According to r²SCAN+rVV10, Ba$_{5}$S$_{6}$Y (space group C2/m) has a Ba 5d contribution to N(E$_{F}$) in states per eV per Ba atom of 0.39, an Y 4d contribution to N(E$_{F}$) in states per eV per Y atom of 0.39 and a S 3p contribution to N(E$_{F}$) in states per eV per S atom of 0.023.
According to r2SCAN meta-GGA, Ca2PdGa10 (space group I4/mmm) has an average interband dielectric loss factor ε″ over the 800–2500 nm band of 32.
At the r2SCAN meta-GGA level, Br$_{3}$Cs$_{2}$Cu (space group C2/c) shows a r2SCAN-calculated gap in the absence of spin-orbit effects of 2.88 eV.
At the r2SCAN meta-GGA level, Na5Ti2Si2O9(PO4) (space group P-1) shows a formation energy relative to the convex hull of 0.0 meV per atom, a cohesive energy E$_{c}$ of 5.59 eV/atom and a volumetric mass density of 3.11 g/cm3. Measurements on Na5Ti2Si2O9(PO4) (lomonosovite, P1) find a density of 3.15 g/cm³.
According to r²SCAN+D4, Ba9SrTi10O30 (space group P4) has a volume per atom of 12.8 Å3/atom.
At the r2SCAN meta-GGA level, Ba$_{3}$NaO$_{6}$Pa (space group R$\bar{3}$c) shows a formation energy relative to the convex hull of 0.0 meV per atom, a cohesive energy E$_{c}$ of 5.91 eV/atom, a volumetric mass density of 6.30 g/cm3 and a formation energy per atom including spin-orbit coupling of -3.143 eV/atom.
At the r²SCAN+rVV10 level, monoclinic Rb2LiUS4 (space group P2/m) shows a net magnetization of 0.00 μ_B/atom.
According to r²SCAN+rVV10, CaO$_{3}$Sn$_{2}$ (space group Pnma) has a u$_{rms}$(O) along a at 298 K of 0.095 angstrom, a u$_{rms}$(O) along b at 298 K of 0.121 angstrom and an O c-axis RMS displacement at 298 K of 0.112 angstrom.